{"formula": "La3Al2", "sg": "P4/mbm", "xc": "r²SCAN", "minimum Al–Al interatomic distance [Å]": 2.63, "closest La–Al contact distance [Å]": 3.27}